| Crystal | Space group | Functional | Result |
|---|---|---|---|
| C<sub>11</sub>H<sub>10</sub>CrO<sub>3</sub> | P2<sub>1</sub>/m, No. 11 | r²SCAN+rVV10 | shear modulus 4.7 GPa; modulus of elasticity 12.4 GPa; lateral contraction ratio ν 0.31; theoretical density 1.63 g cm⁻³; K 10.7 GPa; universal anisotropy index (5G_V/G<sub>R</sub> + K<sub>V</sub>/K<sub>R</sub> − 6) 5.2 |
| Cu15Mg8MnO32 | C2/m | r²SCAN+U | shear modulus 30 GPa; modulus of elasticity 81 GPa |
| RbZr<sub>2</sub>(AsO<sub>4</sub>)<sub>3</sub> | R-3c, No. 167 | r2SCAN | shear modulus 38.7 GPa; modulus of elasticity 103 GPa; lateral contraction ratio ν 0.33; theoretical density 3.83 g cm⁻³; K 99.7 GPa; universal anisotropy index (5G_V/G<sub>R</sub> + K<sub>V</sub>/K<sub>R</sub> − 6) 1.1 |
| Pd<sub>3</sub>S<sub>8</sub> | P-1, No. 2 | r2SCAN | shear modulus 22 GPa; modulus of elasticity 57 GPa |